Calculations on Sc2CSe(100) surface (Fd-3m, #227) with r²SCAN yield a r2SCAN-calculated energy of nondissociative adsorption of NH3 of -0.95 eV.